At the DFT (r2SCAN) level, InAsO3 (R3m, rhombohedral) (calculated at 300 K) shows a lattice thermal conductivity within one 100 nm grain (a) of 4.6 W/(m K), a lattice thermal conductivity within one 100 nm grain (b) of 4.6 W/(m K) and a lattice thermal conductivity within one 100 nm grain (c) of 2.8 W/(m K).
At the DFT (r2SCAN) level, La2Pt3Ga (Fmmm, orthorhombic) shows a mean Bader basin volume (La) of 21.0 Å³, a mean Bader basin volume (Pt) of 25.9 Å³ and a mean Bader basin volume (Ga) of 16.9 Å³.
At the DFT (r2SCAN) level, AmPd2Au3 (P6/mmm, hexagonal) shows a field gradient Vzz (Pd) of -7.36 ×10²¹ V/m², a field gradient's asymmetry (Pd) of 0.00, a quadrupole coupling size (Pd) of 117 MHz and a highest NQR line (Pd) of 35.2 MHz.
At the DFT (r2SCAN) level, CmRuCu (Imma, orthorhombic) shows a field gradient Vzz (Ru) of -5.01 ×10²¹ V/m², a field gradient's asymmetry (Ru) of 0.11, a quadrupole coupling size (Ru) of 55.8 MHz, a highest NQR line (Ru) of 16.7 MHz, a field gradient Vzz (Cu) of -5.47 ×10²¹ V/m² and a field gradient's asymmetry (Cu) of 0.01.
According to PET-OMat-S (machine-learned potential), Cu2AgZn (P4/mmm) has a lowest optical phonon at the zone centre (negative if imaginary) of 104.1 cm⁻¹.
According to DFT-PBEsol, In2Al3N5 (C2/m, monoclinic) has a hole mass (harmonic mean over directions) of 0.590 m_e.
According to r2SCAN+U, CsWH2F8 (P-1) has a sizes of spin moments (with spin-orbit coupling, W) of 0.41 μB and a net spin moment (with spin-orbit coupling) of 0.97 μB per formula unit.
According to derived from diffusion Monte Carlo on cohesion (with LDA's fixed nodes) and from the RPA on formation and cohesion (on r2SCAN's orbitals), AlSI (P21/c) has a shortfall of the RPA's cohesive energy of 0.18 eV per atom.
According to HSE06 + spin-orbit coupling, electrons in SbSBr (Pnma) has a highest power factor over relaxation time (300 K) of 15 ×10¹⁰ W/(m K² s), a highest power factor over relaxation time (600 K) of 26 ×10¹⁰ W/(m K² s) and a highest power factor over relaxation time (900 K) of 34 ×10¹⁰ W/(m K² s).
At the DFT (r2SCAN) level, a Ba4Zn4Ge19(10-11) slab (R3c, rhombohedral) (remark: may be polar) shows a surface energy of 0.73 J/m².
At the PBEsol+DMFT level, Hf2MnIr2NiAl2 (P-4m2, tetragonal) shows a largest lasting moment of a d shell in the paramagnet of 0.633 μB, a largest instantaneous moment of a d shell of 1.935 μB and a mass enhancement of the quasiparticles of 1.399.
According to DFT-PBEsol, BaSr2Mg3O6 (C2, monoclinic) (+1.5% shear deformation between [100] and [010]) has a hole mass (harmonic mean over directions) of 2.849 m_e, an energy relative to the unstrained cell of 0.437 meV/atom and a shear stress of 0.594 GPa.